First-principles data

* Li2Ga2TiGeO8 (P2221): r2SCAN magnetic moment per formula unit 0.00 μB
* hexagonal Ru₃Fe₅O₁₅ (No. 182): r2SCAN+U magnetic moment per formula unit 0.00 μB
* tetragonal SnGa₂Ge₅ (No. 111): r2SCAN magnetic moment per formula unit 0.00 μB
* trigonal MnMoP₂ (No. 164): LDA (remark: another spin order may be lower) magnetic moment per formula unit 1.46 μB
* MnGa2Se4 (I-4): r2SCAN magnetic moment per formula unit 0.00 μB
* tetragonal Al₁₆Si₈TeSe₇ (No. 82): r2SCANh magnetic moment per formula unit 0.00 μB
* rhombohedral GaLuO₃ (No. 148): r2SCAN magnetic moment per formula unit 0.00 μB
* orthorhombic NiCdRbF₆ (No. 74): PBE+U magnetic moment per formula unit 0.00 μB
* monoclinic Al₄Ir (No. 12): r2SCAN magnetic moment per formula unit 0.00 μB
* hexagonal Cu₃Mg₂Ge (No. 194): r2SCAN magnetic moment per formula unit 0.00 μB
* tetragonal Al₂HgS₄ (No. 82): r2SCAN magnetic moment per formula unit 0.00 μB
* triclinic Sn₇Be₈CAs₁₂P₄ (No. 1): r2SCANh magnetic moment per formula unit 0.00 μB
* tetragonal cerium oxytelluride (Ce₂O₂Te) (No. 139): HSEsol magnetic moment per formula unit 2.0 μB
* trigonal InCoLiF₆ (No. 150): PBE+U (remark: another spin order may be lower) magnetic moment per formula unit 3.00 μB
* tetragonal FeBi₂Te₅ (No. 139): r2SCAN+rVV10 magnetic moment per formula unit 0.00 μB
* trigonal In₂TiHf₃C₂ (No. 156): r2SCAN magnetic moment per formula unit 0.00 μB
* orthorhombic TiScMnS₄ (No. 74): r2SCAN (remark: the magnetic order is undecided) magnetic moment per formula unit 4.00 μB
* tetragonal In₂CoSc₃ (No. 123): r2SCAN magnetic moment per formula unit 0.65 μB
* tetragonal Co₅MoTi₆ (No. 123): r2SCAN (remark: the magnetic order is undecided) magnetic moment per formula unit 3.83 μB
* Ni2Pt (I41/amd): r2SCAN magnetic moment per formula unit 2.09 μB
* LiPd2H2 (P-3m1): PBEsol magnetic moment per formula unit 0.00 μB
* cubic ScKCs₂Cl₆ (No. 225): LDA magnetic moment per formula unit 0.00 μB
* Na3(CO3)F (I212121): r2SCAN magnetic moment per formula unit 0.00 μB
* tetragonal VTaN₂ (No. 123): PBE (remark: not the ground state) magnetic moment per formula unit 1.10 μB
* tetragonal Co₂BaGe₂ (No. 139): r2SCAN magnetic moment per formula unit 0.00 μB
* NpTa2N5 (Cmcm): r2SCAN magnetic moment per formula unit 0.00 μB
* A-type neodymium oxide: HSE06 (remark: other calculations of this phase find no net moment) magnetic moment per formula unit 6.0 μB
* CoCr(BO3)2 (P2/c): r2SCAN+U magnetic moment per formula unit 0.00 μB
* orthorhombic WZn₃N₄ (No. 31): r2SCAN+rVV10 magnetic moment per formula unit 0.00 μB
* tetragonal AlTiSc₂ (No. 123): r2SCAN (remark: the magnetic order is undecided) magnetic moment per formula unit 2.5 μB
* orthorhombic AlBe₂Re₆V₃ (No. 71): r2SCAN magnetic moment per formula unit 0.00 μB
* Si3BN5 (P-62c): r2SCAN magnetic moment per formula unit 0.00 μB